DFT results

MACE-MPA-0 (machine-learned potential) run on tetragonal LaYGa2O6 (I-42m, #121) finished: cell volume (20 atoms) = 234.5 Å³
r2SCAN run on LuOCl (C2/m) finished: cell volume (36 atoms) = 711.4 Å³, volume per atom = 19.76 Å³
PBE run on rhombohedral PbHgSeTe (R3m, #160) finished: cell volume (hexagonal axes) = 471.5 Å³, number of atoms in the cell = 12, volume per atom = 39.29 Å³
r²SCAN+U run on tetragonal SrTiO2 (P4/mmm, #123) finished: cell volume = 56.52 Å³, number of atoms in the cell = 4
r2SCAN run on KTc(PO4)2 (R-3) finished: cell volume (hexagonal axes, Z = 3) = 501.1 Å³
r²SCAN+rVV10 run on monoclinic In2O2(C4O4) (C2/m, #12) finished: cell volume (24 atoms) = 289.4 Å³, volume per atom = 12.06 Å³
r2SCAN run on L10 CoPt (P4/mmm, #123) finished: cell volume = 26.70 Å³, number of formula units Z = 1
rigid-ion Morse (force field) run on rhombohedral CoZrO3 (R-3, #148) finished: cell volume (hexagonal axes) = 360.0 Å³, number of formula units Z = 6
r²SCAN+rVV10 run on tetragonal Cs4Au2O (I4/mmm, #139) finished: cell volume = 574.0 Å³, number of formula units Z = 2
r2SCAN run on hexagonal CoPd2Cu (P-6m2, #187) finished: cell volume (Z = 1) = 53.32 Å³, volume per atom = 13.33 Å³
PBEsol run on orthorhombic VZr2TaSi4 (Pmmm, #47) finished: cell volume = 125.7 Å³, number of formula units Z = 1, volume per atom = 15.71 Å³
r2SCAN run on hexagonal HfZrCN (P-6m2, #187) finished: cell volume = 98.69 Å³, number of atoms in the cell = 8
MACE-MPA-0 (machine-learned potential) run on ZrRuCoIn (F-43m) finished: cell volume = 262.3 Å³, number of atoms in the cell = 16
BLYP run on rhombohedral Mo3C2 (R-3c, #167) finished: cell volume (hexagonal axes, Z = 6) = 368.0 Å³
r2SCAN run on V3GaC (Pm-3m) finished: cell volume (5 atoms) = 62.98 Å³
r2SCAN run on monoclinic Sc8Cu2Au (C2/m, #12) finished: cell volume = 464.2 Å³, number of atoms in the cell = 22